First-principles data

[r²SCAN] La2CuN2F2 (I4/mmm): distance to the convex hull = 128 meV/atom, cohesion energy = 5.53 eV/atom, D(EF) = 0.11 per eV per atom, unenhanced Sommerfeld coefficient γ = 1.75 mJ/(mol K²), density = 6.48 g/cm³
[r²SCAN, quasi-harmonic to first order, at constant pressure, with the electrons' part, if any] ScZr4B4C3 (P-3m1): r2SCAN isobaric heat capacity at 300 K = 216 J/(mol K)
[r²SCAN+rVV10] Rb2PbCl6 (Fm-3m): vibrational entropy S_vib at T = 50 K = 83.7 J/(mol K), vibrational entropy S_vib at T = 100 K = 181.8 J/(mol K), vibrational entropy S_vib at T = 200 K = 313.2 J/(mol K), vibrational entropy S_vib at T = 298 K = 397.8 J/(mol K), vibrational entropy S_vib at T = 600 K = 550.8 J/(mol K), vibrational entropy S_vib at T = 1000 K = 665.1 J/(mol K)
[r²SCAN+rVV10] BaAg6Cl12 (R-3, No. 148): distance to the convex hull = 27 meV/atom, cohesion energy = 2.92 eV/atom, D(EF) = 0.65 per eV per atom, unenhanced Sommerfeld coefficient γ = 29.1 mJ/(mol K²), density = 4.47 g/cm³
[r²SCAN, quasi-harmonic to first order, at constant pressure, with the electrons' part, if any] Ta3Al3C (Fd-3m): r2SCAN isobaric heat capacity at 300 K = 149.8 J/(mol K)
[r²SCAN] ordered Mg0.75Cd0.25O (Pmmm, No. 47): vibrational entropy S_vib at T = 50 K = 1.2 J/(mol K), vibrational entropy S_vib at T = 100 K = 6.6 J/(mol K), vibrational entropy S_vib at T = 200 K = 22.2 J/(mol K), vibrational entropy S_vib at T = 298 K = 36.4 J/(mol K), vibrational entropy S_vib at T = 600 K = 67.2 J/(mol K), vibrational entropy S_vib at T = 1000 K = 91.8 J/(mol K)
[PBEsol+DMFT] WRu3O8 (C2/m), at 5 GPa: electronic specific heat coefficient = 33.04 mJ/(mol K²)
[r²SCAN] SrLa2ZrO6 (R3): vibrational entropy S_vib at T = 50 K = 20 J/(mol K), vibrational entropy S_vib at T = 100 K = 68 J/(mol K), vibrational entropy S_vib at T = 200 K = 165 J/(mol K), vibrational entropy S_vib at T = 298 K = 242 J/(mol K), vibrational entropy S_vib at T = 600 K = 400 J/(mol K), vibrational entropy S_vib at T = 1000 K = 524 J/(mol K)
[r²SCAN] Y3ZnAl (Cmcm, No. 63): distance to the convex hull = 27 meV/atom, cohesion energy = 3.82 eV/atom, D(EF) = 0.63 per eV per atom, unenhanced Sommerfeld coefficient γ = 7.40 mJ/(mol K²), density = 4.70 g/cm³
[PBEsol+DMFT] Hf2ZrRh (P4/mmm, No. 123), -1.6% uniaxial strain along [110]: electronic specific heat coefficient = 8.796 mJ/(mol K²)
[r²SCAN] MgInAlS4 (I-4): vibrational entropy S_vib at T = 50 K = 21.0 J/(mol K), vibrational entropy S_vib at T = 100 K = 60.9 J/(mol K), vibrational entropy S_vib at T = 200 K = 135.1 J/(mol K), vibrational entropy S_vib at T = 298 K = 191.8 J/(mol K), vibrational entropy S_vib at T = 600 K = 305.2 J/(mol K), vibrational entropy S_vib at T = 1000 K = 392.0 J/(mol K)
[r²SCAN] CaF2-type nickel disilicide (NiSi2): CV at 50 K = 6.3 J/(mol K), CV at 100 K = 24.9 J/(mol K), CV at 200 K = 52.8 J/(mol K), CV at 298 K = 63.6 J/(mol K), CV at 600 K = 71.7 J/(mol K), CV at 1000 K = 73.8 J/(mol K)
[r²SCAN] Mg6NiRh2 (P42/mnm): distance to the convex hull = 33 meV/atom, cohesion energy = 3.16 eV/atom, D(EF) = 0.49 per eV per atom, unenhanced Sommerfeld coefficient γ = 10.53 mJ/(mol K²), density = 4.60 g/cm³
[r²SCAN] TiPd8Zn2 (C2/m, No. 12): distance to the convex hull = 52 meV/atom, cohesion energy = 4.14 eV/atom, D(EF) = 0.56 per eV per atom, unenhanced Sommerfeld coefficient γ = 14.5 mJ/(mol K²), density = 10.64 g/cm³
[r²SCAN] Ni8Pt2Cu (C2/m, No. 12): distance to the convex hull = 49 meV/atom, cohesion energy = 4.79 eV/atom, D(EF) = 0.99 per eV per atom, unenhanced Sommerfeld coefficient γ = 25.7 mJ/(mol K²), density = 12.01 g/cm³, formation energy per atom including spin-orbit coupling = -0.023 eV/atom
[PBEsol+DMFT] TiNi4 (R-3m): electronic specific heat coefficient = 53.05 mJ/(mol K²)
[r²SCAN] Hf3Ir5B2 (P4/mbm, No. 127): distance to the convex hull = 83 meV/atom, cohesion energy = 7.60 eV/atom, D(EF) = 0.23 per eV per atom, unenhanced Sommerfeld coefficient γ = 5.5 mJ/(mol K²), density = 17.51 g/cm³, formation energy per atom including spin-orbit coupling = -0.885 eV/atom
[PBEsol+DMFT] Mn5B2 (C2/c, No. 15): electronic specific heat coefficient = 38.297 mJ/(mol K²)
[PBEsol+DMFT] LaRhSiN(100) surface (P4/nmm, No. 129), 4.0 Å film: electronic specific heat coefficient = 4.680 mJ/(mol K²)
[r²SCAN+rVV10] Ba5Bi3O (I4/mcm, No. 140): vibrational entropy S_vib at T = 50 K = 106.2 J/(mol K), vibrational entropy S_vib at T = 100 K = 222.3 J/(mol K), vibrational entropy S_vib at T = 200 K = 362.7 J/(mol K), vibrational entropy S_vib at T = 298 K = 448.2 J/(mol K), vibrational entropy S_vib at T = 600 K = 603.0 J/(mol K), vibrational entropy S_vib at T = 1000 K = 717.3 J/(mol K)
[r²SCAN] SrYAgSn (F-43m): distance to the convex hull = 117 meV/atom, cohesion energy = 3.53 eV/atom, D(EF) = 0.39 per eV per atom, unenhanced Sommerfeld coefficient γ = 3.72 mJ/(mol K²), density = 6.01 g/cm³, formation energy per atom including spin-orbit coupling = -0.524 eV/atom
[r²SCAN+U+rVV10] manganese tetrafluoride (MnF4) (P21/c, No. 14): vibrational entropy S_vib at T = 50 K = 8.5 J/(mol K), vibrational entropy S_vib at T = 100 K = 28.0 J/(mol K), vibrational entropy S_vib at T = 200 K = 69.5 J/(mol K), vibrational entropy S_vib at T = 298 K = 104.0 J/(mol K), vibrational entropy S_vib at T = 600 K = 179.0 J/(mol K), vibrational entropy S_vib at T = 1000 K = 240.0 J/(mol K)
[r²SCAN, harmonic] Zn4O3S (Pmn21, No. 31): band-edge frequency ratio f_upper/f_lower of the first phononic bandgap calculated with r2SCAN (1 if no gap exists) = 1.15, vibrational zero-point energy at the r²SCAN level = 53.2 meV/atom, S_vib(298 K, r2SCAN) = 192.0 J/(mol K)
[r²SCAN] TbS (Fm-3m): CV at 50 K = 16.2 J/(mol K), CV at 100 K = 29.4 J/(mol K), CV at 200 K = 42.0 J/(mol K), CV at 298 K = 46.0 J/(mol K), CV at 600 K = 48.8 J/(mol K), CV at 1000 K = 49.6 J/(mol K)